tetragonal NbO₅P (P4/n, #85) by DFT (r2SCAN) => cell volume (14 atoms) 169.0 Å³, volume per atom 12.07 Å³
Sc3NiAl3Si2 (P-62m) by DFT-PBEsol => unit cell volume 145.4 Å³, number of atoms in the cell 9, volume per atom 16.15 Å³
CsTlI3 (Fm-3m) by PET-OMat-S (machine-learned potential) => volume of the unit cell (40 atoms) 1980 Å³
tetragonal Cl₃HK₂Na₂ (I4/mmm, #139) by RPBE => unit cell volume 463.2 Å³, number of formula units Z 2, volume per atom 28.95 Å³
monoclinic As₃PSn₂Zn₂ (C2, #5) by r²SCANh => volume of the conventional unit cell 391.5 Å³, number of formula units Z 2
orthorhombic HNb₃Sn (Ama2, #40) by DFT (r2SCAN) => cell volume (20 atoms) 308.8 Å³
monoclinic Ge₅Pt₂ (C2/c, #15) by DFT (r2SCAN) => unit-cell volume 497.3 Å³, number of atoms in the cell 28, volume per atom 17.76 Å³
orthorhombic Pd₃Zn₄ (Immm, #71) by DFT (r2SCAN) => unit cell volume (Z = 2) 194.9 Å³
trigonal MoSSe (P-3m1, #164) by PET-OMAD-S+D3(BJ) (machine-learned potential) => unit cell volume 104.8 Å³, number of atoms in the cell 6, volume per atom 17.47 Å³
orthorhombic ordered Ge₀.₂₅Si₀.₇₅O₂ (Immm, #71) by SevenNet-l3i5 (machine-learned potential) => unit cell volume 201.6 Å³, number of atoms in the cell 24
hexagonal O₂Ti (P6₃/mmc, #194) by SevenNet-l3i5 (machine-learned potential) => unit cell volume (Z = 4) 297.5 Å³
cubic BaH₆IrLi (F-43m, #216) by revTPSS => volume of the conventional unit cell (Z = 4) 441.3 Å³
orthorhombic AlNaO₄Zn₂ (Pmn2₁, #31) by hybrid DFT (HSE06) => volume of the conventional unit cell (Z = 2) 192.2 Å³
rock-salt SSn (Fm-3m, #225) by DFT (LDA) => unit cell volume (Z = 4) 186.2 Å³
tetragonal Cr₃Pd₁₃ (I4/mmm, #139) by DFT (r2SCAN) => unit cell volume (32 atoms) 473.9 Å³
Li2O (Fm-3m) by PET-OMat-S+D3(BJ) (machine-learned potential) => volume of the conventional unit cell (Z = 4) 92.51 Å³
triclinic Ca₄FeO₂₄Si₈Zn₃ (P1, #1) by r²SCAN+U => volume of the conventional unit cell (Z = 1) 446.0 Å³, volume per atom 11.15 Å³
trigonal O₆PbTeZn (P312, #149) by DFT-PBEsol => unit cell volume (9 atoms) 107.5 Å³
rhombohedral CdF₆Pt (R-3, #148) by PW91 => cell volume (hexagonal axes) 358.9 Å³, number of formula units Z 3
monoclinic Ge₃Ni₃PtSi (Pm, #6) by MACE-MPA-0 (machine-learned potential) => unit cell volume 112.9 Å³, number of formula units Z 1, volume per atom 14.12 Å³
Al4P3As (Pm) by WC => unit-cell volume 170.5 Å³, number of formula units Z 1, volume per atom 21.31 Å³
triclinic C₂₀H₁₁Br₂NO₂ (P-1, #2) by r²SCAN+rVV10 => volume of the conventional unit cell (Z = 2) 795.6 Å³, volume per atom 11.05 Å³
monoclinic CGe₃Sn₂ (Cm, #8) by r²SCAN+SOC => volume of the conventional unit cell 264.5 Å³, number of formula units Z 2
cubic InPd (Pm-3m, #221) by r²SCAN0 => unit cell volume (Z = 1) 34.30 Å³